Calculated properties

formula & space group & system & method & result \\
\hline
YAgGeTe3 & R3m & - & DFT (r2SCAN) & density 5.85 g/cm³; energy above competing phases 52 meV/atom; cohesive energy 3.65 eV/atom \\
Sc$_{3}$Te & Cmcm, #63 & - & DFT (r2SCAN) & log moment slope with log volume 0.15; hydrostatic bulk modulus 69.3 GPa \\
PtAgAu$_{4}$ & Cmc2$_{1}$, #36 & - & DFT (r2SCAN) & plasma frequency 6.52 eV; rms Fermi velocity 9.14 ×10⁵ m/s; resistivity times mean free path 11.0 ×10⁻¹⁶ Ω m²; lowest plasma frequency 5.95 eV; highest plasma frequency 7.39 eV; resistivity times mean free path along best axis 7.80 ×10⁻¹⁶ Ω m² \\
Cs$_{3}$Na$_{2}$NpCl$_{9}$ & P-3m1, #164 & - & r2SCAN+U & magnetisation 0.072 T \\
Ag$_{3}$Au$_{2}$Sn & Fddd, #70 & - & DFT (r2SCAN) & states at Fermi level with spin-orbit coupling 0.27 per eV per atom \\
Pt2Si & I4/mmm & +2.4% biaxial strain in the (100) plane, other dimensions held & HSE12 & computed band gap 0.00 eV \\
NbRh$_{2}$Pt & P4/mmm, #123 & - & AM05 & computed band gap 0.00 eV \\
TiN(100) (Fm-3m)/KCl(100) (Fm-3m) interface & - & - & r2SCAN+rVV10 & shortest distance across 3.09 Å; interface dipole 0.636 eV \\
TbAuGe & P6$_{3}$mc, #186 & - & DFT (r2SCAN) & colour CIELAB (L*) 84; colour CIELAB (a*) -4; colour CIELAB (b*) 5; colour CIELAB (C*) 7 \\
Al2NP & R3m & - & hybrid DFT (HSE06) & computed smallest direct gap 0.374 eV; shear modulus (Hill average) 65.58 GPa; Young's modulus (Hill average) 167.2 GPa; elastic constant C11 211.9 GPa; elastic constant C12 67.92 GPa; elastic constant C13 65.55 GPa \\
C$_{7}$H$_{14}$MnO$_{12}$ & P-1, #2 & - & r2SCAN+U+rVV10 shifted to the HSE06 gap & refractive index at long wavelengths 1.66; electronic permittivity 2.76; refractive index at 589 nm 1.70; birefringence at long wavelengths 0.363; birefringence at 589 nm 0.421; Abbe number 19 \\
YB$_{2}$C & Pbam, #55 & (100) surface plane, film 13.4 angstroms in thickness & HSE12s & work function 3.00 eV \\
Ga$_{3}$AsTeSe$_{2}$ & Cm, #8 & absolute temperature 600 K & r2SCAN+rVV10 & lattice thermal conductivity within one 100 nm grain (a) 1.9 W/(m K); lattice thermal conductivity within one 100 nm grain (b) 3.0 W/(m K); lattice thermal conductivity within one 100 nm grain (c) 1.9 W/(m K) \\
Be4TeSe3 & P-43m & (211) surface & r2SCAN+rVV10 & surface energy 0.93 J/m2 \\
K$_{2}$UW$_{2}$O$_{10}$ & Pnma, #62 & - & DFT (r2SCAN) & electron density of states mass 12 m_e; effective density of conduction states at 300 K 1.1e+21 per cm³; distance to the next conduction band 0.00 eV; hole mass 4.7 m_e; hole density of states mass 6.8 m_e; effective density of valence states at 300 K 4.5e+20 per cm³ \\
SrAg$_{2}$AlS$_{4}$ & I222, #23 & - & DFT (r2SCAN) & shear modulus 23.0 GPa; Young's modulus 60.8 GPa; Poisson ratio 0.32; density 4.39 g/cm³; hydrostatic bulk modulus 55.1 GPa; universal anisotropy index 0.28 \\